First-principles data

[DFT (PBEsol)] PdIn2Br4Cl2 in I4/mmm, -1.5% [001] uniaxial strain: energy difference ΔE with respect to the unstrained lattice = 0.285 meV atom⁻¹, longitudinal stress in uniaxial tension (+) or compression (−) = -0.183 GPa
[r2SCAN+rVV10] Pb4SnSTe4 in R-3m, +2% biaxial (10-10) strain at constant perpendicular cell length: energy difference ΔE with respect to the unstrained lattice = 8.522 meV atom⁻¹, mean in-plane normal stress in the tension-positive convention = 2.036 GPa
[CHGNet 0.3.0+D3(BJ) (machine-learned potential)] Sc2In2Al3N7 in Cm, -1.6% uniaxial strain along [010]: energy difference ΔE with respect to the unstrained lattice = 1.032 meV atom⁻¹, longitudinal stress in uniaxial tension (+) or compression (−) = -2.464 GPa
[r2SCAN meta-GGA] CaHfGeO5 in C2/c, biaxially strained by +2% in the (001) plane: energy difference ΔE with respect to the unstrained lattice = 6.924 meV atom⁻¹, mean in-plane normal stress in the tension-positive convention = 4.069 GPa
[BEEF-vdW] Rb2K2AuBr2Cl in P2/m, +1.2% biaxial strain in the (001) plane: energy difference ΔE with respect to the unstrained lattice = 0.561 meV atom⁻¹, mean in-plane normal stress in the tension-positive convention = 0.212 GPa
[r2SCAN+rVV10] AgCuAl2O4 in P-6m2, -3.6% biaxial strain in the (0001) plane, other dimensions held: energy difference ΔE with respect to the unstrained lattice = 38.16 meV atom⁻¹, mean in-plane normal stress in the tension-positive convention = -17.84 GPa
[r2SCAN meta-GGA] zinc-blende Si0.5Ge0.5, -0.5% [110] uniaxial strain: energy difference ΔE with respect to the unstrained lattice = 0.294 meV atom⁻¹, longitudinal stress in uniaxial tension (+) or compression (−) = -0.814 GPa
[GFN1-xTB (tight binding)] Sn2Ge5C in Cmm2, biaxially strained by +1.6% in the (100) plane: energy difference ΔE with respect to the unstrained lattice = 3.632 meV atom⁻¹, mean in-plane normal stress in the tension-positive convention = 1.170 GPa